First-principles data

Q: What does PET-OMAD-S (machine-learned potential) give for SnHgS2 [P-4m2]?
A: The volume of the conventional unit cell (Z = 1) is 116.2 Å³.

Task: estimate the r²SCAN+rVV10 result for C6S4I4 [P-1].
Answer: volume of the conventional unit cell 671.2 Å³ and number of formula units Z 2